Calculated properties

Formula, Space group, Method, Result
A15 Ta3Au, "Pm-3n, #223", EAM (force field), unit cell volume (8 atoms) 151.6 Å³
galena (PbS), Fm-3m, revPBE, unit cell volume 223.7 Å³; number of formula units Z 4
C14H3F4, "P-6, #174", DFT (r2SCAN), unit cell volume (Z = 1) 209.4 Å³
CdNSe3, R-3, r²SCAN+D3(BJ), conventional cell volume (hexagonal axes) 629.9 Å³; number of atoms in the cell 30
KTlCu4Nb2S8, "Pm, #6", r²SCAN+SOC, conventional cell volume (16 atoms) 376.6 Å³
Pb2Zn2S3Te, Amm2, vdW-DF-cx, unit cell volume 437.2 Å³; number of atoms in the cell 16
Rh3PdHg4Tl2, I4/mcm, DFT (r2SCAN), unit-cell volume 787.6 Å³; number of atoms in the cell 40
beta-silicon triboride, -, r²SCAN+rVV10, conventional cell volume (Z = 16) 649.6 Å³